Computed values

Within r2SCAN, SmIr2Si2 (P4/nmm) (remark: 4f levels left out) is found to have a distance to the convex hull of 27 meV per atom, a Fermi-level density of states of 0.46 per eV per atom, a bare Sommerfeld coefficient of 5.40 mJ/(mol K²), a crystal density of 11.62 g/cm³ and a formation energy with SOC of -1.138 eV per atom.

Within PBEsol+DMFT, Ti$_{2}$TaAl$_{3}$ (Cmmm) (-3.6% [100] uniaxial strain) is found to have an electronic heat capacity coefficient of 10.992 mJ/(mol K²).

Within PBEsol+DMFT, D0a TaNi$_{3}$ is found to have an electronic heat capacity coefficient of 6.580 mJ/(mol K²).

AgZnTe$_{2}$ (I$\bar{4}$2d) was studied in r2SCAN+rVV10, where its vibrational entropy at 50 K equals 40.0 J/(mol K), its vibrational entropy at 100 K equals 85.2 J/(mol K), its vibrational entropy at 200 K equals 146.0 J/(mol K), its vibrational entropy at 298 K equals 184.0 J/(mol K), its vibrational entropy at 600 K equals 252.8 J/(mol K) and its vibrational entropy at 1000 K equals 303.2 J/(mol K).

Within PBEsol+DMFT, a (0001) thin film of CoNi$_{3}$Cu$_{2}$ (approximately 12 Å thick, with Pt on the outermost Ni sites) is found to have an electronic heat capacity coefficient of 74.52 mJ/(mol K²).

Within r2SCAN+rVV10, Ba$_{2}$PdCuSb$_{2}$ (P$\bar{6}$m2) is found to have a distance to the convex hull of 0.0 meV per atom, a cohesion energy of 4.04 eV per atom, a Fermi-level density of states of 0.24 per eV per atom, a bare Sommerfeld coefficient of 3.48 mJ/(mol K²), a crystal density of 6.51 g/cm³ and a formation energy with SOC of -0.937 eV per atom.

Within PBEsol, InAlPAs (R3m) is found to have a lowest Γ-point phonon frequency excluding acoustic modes (imaginary reported as negative) of 59.80 cm-1, an average linear CTE at room temperature of 4.491 10⁻⁶/K, a macroscopic Grüneisen parameter at room temperature of 0.606, a constant-pressure heat capacity at room temperature of 89.52 J/(mol K) and a S_298.15 of 118.80 J/(mol K).

Within r2SCAN, La$_{5}$Sc$_{4}$Ge$_{4}$ (I4/m) is found to have a distance to the convex hull of 60 meV per atom, a cohesion energy of 4.65 eV per atom, a Fermi-level density of states of 0.75 per eV per atom, a bare Sommerfeld coefficient of 23.0 mJ/(mol K²) and a crystal density of 5.51 g/cm³.

Within r2SCAN, La$_{5}$MgAl$_{4}$ (P4/mmm) is found to have a distance to the convex hull of 70 meV per atom, a cohesion energy of 3.90 eV per atom, a Fermi-level density of states of 0.59 per eV per atom, a bare Sommerfeld coefficient of 13.8 mJ/(mol K²) and a crystal density of 4.81 g/cm³.

Within PBEsol+DMFT, FeB (Pnma) is found to have an electronic heat capacity coefficient of 22.22 mJ/(mol K²). Measurements on it find a Sommerfeld coefficient of 10.33 mJ/(mol K²).

YCu$_{2}$O$_{4}$ (I4$_{1}$/a) (+3% equibiaxial strain in (001)) was studied in PBEsol+DMFT, where its electronic heat capacity coefficient equals 18.088 mJ/(mol K²).

Within r2SCAN, PuMg$_{3}$Rh$_{4}$ (P4/mmm) is found to have a distance to the convex hull of 11 meV per atom, a cohesion energy of 4.34 eV per atom, a Fermi-level density of states of 0.46 per eV per atom, a bare Sommerfeld coefficient of 8.56 mJ/(mol K²), a crystal density of 9.41 g/cm³ and a formation energy with SOC of -0.606 eV per atom.

HfTi$_{6}$Sn$_{4}$ (10$\bar{1}$1) (R$\bar{3}$m) (4.8 Å thin film) was studied in PBEsol+DMFT, where its electronic heat capacity coefficient equals 20.92 mJ/(mol K²).

Within r2SCAN+U, MnFeSi$_{2}$O$_{6}$ (C2/c) is found to have a constant-volume heat capacity (Cv, 50 K) of 24 J/(mol K), a constant-volume heat capacity (Cv, 100 K) of 68 J/(mol K), a constant-volume heat capacity (Cv, 200 K) of 131 J/(mol K), a constant-volume heat capacity (Cv, 298 K) of 169 J/(mol K), a constant-volume heat capacity (Cv, 600 K) of 220 J/(mol K) and a constant-volume heat capacity (Cv, 1000 K) of 237 J/(mol K).

VW$_{2}$Ir$_{9}$ (P4/mmm) was studied in r2SCAN, where its distance to the convex hull equals 45 meV per atom, its cohesion energy equals 7.44 eV per atom, its Fermi-level density of states equals 0.55 per eV per atom, its bare Sommerfeld coefficient equals 15.5 mJ/(mol K²), its crystal density equals 20.78 g/cm³ and its formation energy with SOC equals -0.378 eV per atom.

CoPt$_{3}$Ni$_{3}$ (11$\bar{2}$0) (R3m) (4.0 Å thin film) was studied in PBEsol+DMFT, where its electronic heat capacity coefficient equals 158.62 mJ/(mol K²).